InGa3AlN5 (space group R3m), -1.6% biaxial strain in the (0001) plane by r2SCAN+D4+SOC → calculated direct gap E_g,dir 1.143 eV
CsCuSe (space group Cmcm), +1.2% uniaxial strain along [100] by HSE06 → calculated direct gap E_g,dir 2.755 eV, strain energy 0.268 meV/atom, tension-positive uniaxial stress 0.191 GPa
Cu₂GaO₄Sc (space group P3̄m1), ε_biax = +1.5% in the (0001) plane by LDA → calculated direct gap E_g,dir 1.393 eV
ordered GaP₀.₂As₀.₈ (space group I4̄m2), ε_biax = +0.8% in the (001) plane by HSE06 → calculated direct gap E_g,dir 1.414 eV, strain energy 1.146 meV/atom, mean in-plane normal stress in the tension-positive convention 1.013 GPa; vs lab value: unstrained GaP0.2As0.8 (alloy, F-43m): band gap 1.65 eV (300 K, direct, electroreflectance)
CuP₃Si₂ (space group Imm2), -3% biaxial (100) strain at constant perpendicular cell length by revPBE0 → calculated direct gap E_g,dir 0.802 eV
Sn2S3Se (space group Cm), sheet, 1 layer by LDA → calculated direct gap E_g,dir 1.070 eV
AlB₂N₃ (space group I4̄m2), P = 1.5 GPa by LAK → calculated direct gap E_g,dir 4.624 eV
CuNaSe (space group Cmme), ε_biax = -1% in the (001) plane by DD-r2SCANH → calculated direct gap E_g,dir 3.748 eV, median optical transition energy E_med 6.669 eV
C₁₃H₆Cl₂N₃O₂ (space group P2₁/c), -4.5% biaxial (001) strain at constant perpendicular cell length by LDA → calculated direct gap E_g,dir 0.856 eV
CuAlSSe (space group I212121) by PBEsol+U → calculated direct gap E_g,dir 1.987 eV
AuGaS₂ (space group R3̄m) by HSE06 → calculated direct gap E_g,dir 2.492 eV, orientationally averaged effective hole mass (harmonic average) 0.527 m₀
Sc2GaAl2N5 (space group R3m), on the lattice of Sc2InAl2N5 by GW (G₀W₀@r2SCAN) → calculated direct gap E_g,dir 2.848 eV